crystal  space group  theory  isochoric heat capacity CV at T = 50 K [J/(mol K)]  isochoric heat capacity CV at T = 100 K [J/(mol K)]  isochoric heat capacity CV at T = 200 K [J/(mol K)]  isochoric heat capacity CV at T = 298 K [J/(mol K)]  isochoric heat capacity CV at T = 600 K [J/(mol K)]  isochoric heat capacity CV at T = 1000 K [J/(mol K)]
α-NaAsF6  -  r2SCAN meta-GGA  42.4  76.8  128.0  156.0  185.6  194.4
MgSO4·5H2O  P-1  r2SCAN+rVV10  42  107  202  267  363  420
Mg2Se3O8  No. 15  r2SCAN meta-GGA  40  101  191  240  296  313
Sn3GeO5  No. 4  r2SCAN meta-GGA  51.3  99.9  155.7  182.7  211.5  219.6